In experiments on unstrained KO3Ta (perovskite, Pm-3m), the band gap is 3.5 eV. RPBE predicts that cubic KO3Ta (+1.2% isotropic strain within the (001) plane) has a theoretical E_g of 2.08 eV. LDA gives Nb6PdHg (space group Pm-3) a theoretical E_g of 0.00 eV. HSEsol gives a 2D sheet of Pt2SSe7Sn2 a theoretical E_g of 1.53 eV. PBEsol gives Ti4PdPt3Sn4 (space group P-43m) (+2.25% shear strain between [110] and [001]) a theoretical E_g of 0.68 eV. HSE06 predicts that Lu2O6Te (space group No. 149) has a theoretical E_g of 4.59 eV. HSE06 predicts that ClCsORb2 (space group No. 140) has a theoretical E_g of 1.70 eV. Experiment gives unstrained BaSe (NaCl structure, Fm-3m) a band gap of 3.42 eV (2 K, indirect, X-Gamma). PBE0@PBE gives rock-salt BaSe (-0.75% isotropic strain within the (001) plane) a theoretical E_g of 3.39 eV. HSE06 gives AlOCl (space group Pmmn) a theoretical E_g of 7.33 eV.